First-principles data

Cs4ZnSe3 (space group Pnma) by r2SCAN+rVV10 => cell volume V (Z = 4) 1313 Å³
SrAl2As2 (space group P6_3/mmc) by DFT-r2SCAN => unit cell volume 247.8 Å³, number of atoms in the cell 10
In2GaN3 (space group Imm2) by PET-OMAD-S (machine-learned potential) => conventional cell volume (Z = 2) 168.5 Å³
CuAl (space group Pm-3m) by EAM (force field) => cell volume 27.99 Å³, number of formula units Z 1, volume per atom 13.99 Å³
SrNi2Si (space group Pmmn) by DFT-r2SCAN => conventional cell volume (8 atoms) 146.7 Å³
MnGaSiN3 (space group Cc) by DFT-r2SCAN => unit cell volume 526.1 Å³, number of formula units Z 8, volume per atom 10.96 Å³
TaWN (space group P4/nmm) by DFT-PBEsol => unit cell volume 73.72 Å³, number of atoms in the cell 6, volume per atom 12.29 Å³
SrSF (space group C2/m) by DFT (LDA) => conventional cell volume 218.0 Å³, number of atoms in the cell 12
CuSn2O3 (space group P4mm) by r2SCAN+D3(BJ) => volume of the conventional unit cell (12 atoms) 191.2 Å³, volume per atom 15.94 Å³
Mo3Ru3Al5 (space group Cm) by DFT-PBEsol => unit cell volume 319.0 Å³, number of formula units Z 2
In4Ga4SSe7 (space group Pm) by CHGNet 0.3.0+D3(BJ) (machine-learned potential) => unit-cell volume (16 atoms) 411.6 Å³, volume per atom 25.72 Å³
Zr6InGa (space group Pm-3) by DFT-r2SCAN => volume of the unit cell (8 atoms) 173.3 Å³
Zn3Al (space group Imm2) by DFT-HSE06 => cell volume (8 atoms) 126.2 Å³, volume per atom 15.78 Å³
Ba2HfZrO6 (space group Fm-3m) by MACE-MPA-0+D3(BJ) (machine-learned potential) => conventional cell volume 596.0 Å³, number of formula units Z 4
Hf2TiVSi8 (space group Cm) by PET-MAD-S 1.6 (machine-learned potential) => unit cell volume (24 atoms) 355.0 Å³
Al4N2PSb (space group Pm) by SevenNet-0 (machine-learned potential) => conventional cell volume 131.9 Å³, number of atoms in the cell 8